Computed values

La2Zn2BN3 (C2/m) by DFT (r2SCAN) → ΔE$_{f}$ -1.1 eV per atom
Mg$_{2}$TiIr$_{2}$ (Cmmm, no. 65), Ir-193 Moessbauer spectrometry by DFT (r2SCAN) → Ir isomer shift δ (vs. Ir metal) 0.75 mm/s
Cd$_{31}$SnSe$_{24}$S$_{8}$ (Cm, no. 8) by HSEsol → calculated bandgap energy 0.9 eV
SrS(100) covered by Nb(100) by r2SCAN+rVV10 (remark: this method failed a lab check: work of separation) → ideal work of separation (W$_{sep}$) 1.13 J m-2
TeOF2 (P21), electrons by HSE06 with spin–orbit coupling → thermoelectric power (TEP) at 600 K with doping of 1e+18 per cubic centimetre -686 uV/K, thermoelectric power (TEP) at 600 K with doping of 1e+19 per cubic centimetre -488 uV/K, thermoelectric power (TEP) at 600 K with doping of 1e+20 per cubic centimetre -292 uV/K, thermoelectric power (TEP) at 600 K with doping of 1e+21 per cubic centimetre -118 uV/K
D019 WIr3 (P63/mmc) by PBEsol with spin–orbit coupling → (1/ρ)(dρ/dT) at 300 K 0.36 % per K, electrical resistivity at 77 K 2.9 μΩ-cm, 8 nm wire resistivity at 300 K along the best of three axes 25 μΩ-cm, 300 K current-weighted mean free path of conduction electrons 6.2 nm, transport relaxation time τ$_{tr}$ (Drude model, 300 K) 12 fs, Wiedemann–Franz electronic thermal conductivity at 300 K 36 W/mK
iridium zinc boride Ir2ZnB2 (No. 139) by DFT (r2SCAN) → resistivity ρ$_{a}$ at T = 300 K 7.3 μΩ-cm, resistivity ρ$_{c}$ at T = 300 K 87 μΩ-cm
arsenolite (As$_{4}$O$_{6}$) (Fd$\bar{3}$m, no. 227) by r2SCAN+rVV10 → size of the O NMR quadrupolar coupling C$_{Q}$ 7.62 MHz, max. NQR freq. (O) 2.11 MHz
(10$\bar{1}$0)-oriented CaCu5-type SrPt$_{5}$ surface, outermost layer half a plane of SrPt, subsurface Pt by DFT (r2SCAN) → E$_{vac}$ − E$_{F}$ 3.2 eV
Tb$_{2}$O$_{2}$S (P$\bar{3}$m1, no. 164), mobile holes (h⁺) by hybrid DFT (HSE06) → thermoelectric power (TEP) at 900 K with doping of 1e+18 per cubic centimetre 728 uV/K, thermoelectric power (TEP) at 900 K with doping of 1e+19 per cubic centimetre 530 uV/K, thermoelectric power (TEP) at 900 K with doping of 1e+20 per cubic centimetre 332 uV/K, thermoelectric power (TEP) at 900 K with doping of 1e+21 per cubic centimetre 141 uV/K
BaSr$_{7}$Mn$_{2}$Ti$_{6}$O$_{24}$ (Amm2, no. 38) by r2SCAN+U shifted to the HSE06 gap → long-wavelength index of refraction 2.29, electronic dielectric constant 5.25, real refractive index (589 nm) 2.42, zero-frequency electronic birefringence Δn(0) 0.030, birefringence value (Δn) at λ = 589 nm 0.070, lowest photon energy with direct absorption coefficient α$_{dir}$ ≥ 1 μm⁻¹ 2.65 eV
ScHfZn$_{4}$ (Pmmm, no. 47) by DFT (r2SCAN) → ε$_{2}$^inter(0.5 eV) 55, ε$_{2}$^inter(0.75 eV) 16, ε$_{2}$^inter(1 eV) 19, ε$_{2}$^inter(1.25 eV) 25, ε$_{2}$^inter(1.5 eV) 22, ε$_{2}$^inter(2 eV) 13
Yb$_{2}$Si$_{5}$N$_{8}$ (Cc, no. 9) by DFT (r2SCAN) → DOS effective mass m$_{d}$* of the conduction band 0.66 m0, electron effective density of states (Nc) at 300 K 1.4e+19 cm^-3, E$_{CB2}$ − E$_{CB1}$ 0.63 eV, effective hole mass for density of states calculations 44 m0, valence band effective density of states N$_{v}$ at 300 K 7.4e+21 cm^-3, energy separation ΔE to the next valence band 0.00 eV
Ho$_{4}$RhCd (F$\bar{4}$3m, no. 216) by DFT (r2SCAN) → number of interstitial electrons per formula unit 0.04
Sr$_{2}$Rh$_{3}$IrSn$_{4}$ (P$\bar{4}$m2, no. 115) by DFT (r2SCAN) → 4d-projected local density of states at the Fermi level per eV per strontium atom 0.38, 4d-projected local density of states at the Fermi level per eV per rhodium atom 0.51, 5d-projected local density of states at the Fermi level per eV per iridium atom 0.34, 5s-projected local density of states at the Fermi level per eV per tin atom 0.043, 5p-projected local density of states at the Fermi level per eV per tin atom 0.42
Bi$_{2}$Te$_{2}$S(0001) on NaLuS$_{2}$(0001) by r2SCAN+rVV10 with HSE06 band edges → valence band discontinuity ΔE$_{v}$ (positive if higher in Bi$_{2}$Te$_{2}$S) -0.318 eV, conduction band discontinuity ΔE$_{c}$ (positive if higher in Bi$_{2}$Te$_{2}$S) -3.33 eV